Simulation summary

Lu3CuO6 in P-1; Boltzmann equation in r2SCAN+U; mean width of the phonons, as a share of their frequency, in r2SCAN+U at 300 K 2.7 %; mean lattice thermal conductivity at 300 K by the Boltzmann equation in r2SCAN+U 7.66 W/(m K)
Mg₁₅Ni₁₄O₃₂ in R32, temperature: 300; Boltzmann equation in r2SCAN+U; mean width of the phonons, as a share of their frequency, in r2SCAN+U at 300 K 1.3 %; share of the lattice thermal conductivity that is tunnelling between modes in r2SCAN+U at 300 K 11 %